Computed values

* Zr$_{3}$WFe$_{8}$ (No. 160): r2SCAN cell volume per atom 14.4 A^3/atom
* Li$_{7}$O$_{2}$ (No. 11): r2SCAN cell volume per atom 12.8 A^3/atom
* Ca3ScIn4 (P4/mmm): r2SCAN cell volume per atom 26.6 A^3/atom
* Cs$_{2}$AuH (No. 166): HSE06 cell volume per atom 41.7 A^3/atom
* ScZr$_{2}$Al$_{6}$ (No. 191): r2SCAN cell volume per atom 18.0 A^3/atom
* ZrTi3Fe4 (P4/mmm): r2SCAN cell volume per atom 14.4 A^3/atom
* ordered Cd$_{0.2}$Zn$_{0.8}$Se (No. 119): r2SCAN+rVV10 cell volume per atom 23.5 A^3/atom
* Ba6MgAg (I4/mmm): r2SCAN+SOC cell volume per atom 51.8 A^3/atom
* HgAl$_{2}$SiO$_{6}$ (No. 5): r2SCAN cell volume per atom 10.8 A^3/atom
* HfGeSe$_{4}$ (No. 88): r2SCAN cell volume per atom 22.8 A^3/atom
* WCu$_{3}$ (No. 225), (001) biaxial strain, ε = -3.6%: EAM (force field) cell volume per atom 13.1 A^3/atom
* SrAg$_{3}$Ge$_{2}$ (No. 12): r2SCAN cell volume per atom 21.2 A^3/atom
* Mg$_{2}$AlSbO$_{6}$ (No. 148): r2SCAN cell volume per atom 10.1 A^3/atom
* Sr$_{2}$NiCuSb$_{2}$ (No. 187), (0001) biaxial strain, ε = -2.4%: MACE-MPA-0 (machine-learned potential) cell volume per atom 25.2 A^3/atom
* Ni$_{2}$RhCu$_{6}$ (No. 187): r2SCAN cell volume per atom 11.7 A^3/atom
* Si$_{2}$CSn (No. 25), under 3 GPa: PBEsol cell volume per atom 16.1 A^3/atom